{"compound": "magnesium cadmium telluride (MgCd3Te4)", "space_group": "I-42m, No. 121", "system": "Li incorporated on the Mg sublattice, under the most favorable growth conditions for the defect", "method": "r2SCAN+rVV10 with HSE06 band edges", "formation energy E_f of the defect with charge +1 for a Fermi level at the top of the valence band [eV]": 1.09, "formation energy E_f of the defect with charge 0 for a Fermi level at the top of the valence band [eV]": 1.12, "formation energy E_f of the defect with charge -1 for a Fermi level at the top of the valence band [eV]": 1.22}
{"compound": "Ta6Zn7 intermetallic", "space_group": "R-3m, No. 166", "system": "(02-21) facet", "method": "DFT (r2SCAN)", "surface energy γ [J/m²]": 2.43}
{"compound": "gold tin germanide (Au5SnGe)", "space_group": "P4/mmm, No. 123", "method": "DFT (r2SCAN)", "elastic modulus c11 [GPa]": 125, "elastic modulus c12 [GPa]": 88.4, "elastic modulus c13 [GPa]": 98.9, "elastic modulus c33 [GPa]": 142, "elastic modulus c44 [GPa]": 11.2, "elastic modulus c66 [GPa]": 2.3}
{"compound": "C12H24MnN10O10", "space_group": "P-1, No. 2", "method": "r2SCAN+rVV10", "mean atoms-in-molecules (AIM) basin volume for Mn [Å3]": 10.2, "mean atoms-in-molecules (AIM) basin volume for C [Å3]": 6.9, "mean atoms-in-molecules (AIM) basin volume for O [Å3]": 17.6, "mean atoms-in-molecules (AIM) basin volume for N [Å3]": 12.4, "mean atoms-in-molecules (AIM) basin volume for H [Å3]": 3.8}